Computed values

Bi$_2$Sb$_2$S$_3$ in R-3m, No. 166, holes / r²SCAN with spin–orbit coupling (remark: The undoped crystal's own electrons and holes change the coefficient by 10 μV/K or more up to 10¹⁸ per cm³ at 300 K, up to 10²⁰ at 600 K and up to 10²⁰ at 900 K, and the second set's often at heavier doping and lower temperature too. Those values, of which some even have their sign reversed, hang on the gap, and on giving electrons and holes the same relaxation time. r2SCAN usually makes a gap too narrow. HSE06 gives these bands a gap of 0.20 eV) / maximum power factor per unit relaxation time (PF/τ) at room temperature: 13 ×10¹⁰ W/(m K² s) / maximum power factor per unit relaxation time (PF/τ) at 600 K: 28 ×10¹⁰ W/(m K² s) / maximum power factor per unit relaxation time (PF/τ) at 900 K: 28 ×10¹⁰ W/(m K² s)
cubic BP(100) on PbFCl-type NdOCl(001) / r²SCAN+rVV10 / smallest cross-interface atomic separation: 3.15 Å
C$_{16}$H$_{16}$N$_2$O$_2$ in P-1, No. 2 / r²SCAN+rVV10 / conduction-band effective mass at 3° to the b direction: 0.72 m₀ / electron effective mass along an axis tilted 11 degrees from [10−1]: 11 m₀ / electron effective mass along an axis tilted 28 degrees from [111]: 17 m₀
Mg7Cd2O9 in Immm / HSE / computed energy gap: 4.07 eV
Tl7SbH12 in Pm / r²SCAN / H–H nearest-neighbor distance: 0.74 Å / Tl–Tl nearest-neighbor distance: 3.17 Å / Tl–Sb nearest-neighbor distance: 3.25 Å
Dy$_5$(BO$_3$)$_2$F$_9$ in C2/c, No. 15 / r²SCAN / EFG tensor eigenvalue V$_{zz}$ for B: 2.89 ×10²¹ V/m² / B quadrupolar asymmetry parameter η$_Q$: 0.05 / magnitude of the B quadrupole coupling constant: 2.84 MHz / highest pure quadrupole resonance frequency of boron: 1.42 MHz
MgGa2SiN4 in I-42m / Boltzmann equation in r²SCAN / fractional contribution of intermode tunnelling to κ$_{ph}$ at room temperature from the phonon Boltzmann equation in r2SCAN: 0.16 % / ratio of maximum to minimum directional lattice thermal conductivity at room temperature from the Boltzmann transport equation with the r2SCAN functional: 1.10 / minimum over directions of the r2SCAN lattice thermal conductivity (LTC) at room temperature: 81.0 W m⁻¹ K⁻¹ / mean relative spectral width of the phonon modes at room temperature from Boltzmann transport theory at the r²SCAN level: 0.37 % / average lattice thermal conductivity at room temperature from the Boltzmann transport equation with r2SCAN: 86.24 W m⁻¹ K⁻¹
glassy Hf$_{0.56}$Ta$_{0.44}$O$_{2.22}$ / r²SCAN+rVV10 (remark: a learned potential made the glass) / ε$_∞$: 4.29 / zero-frequency dielectric constant: 18.2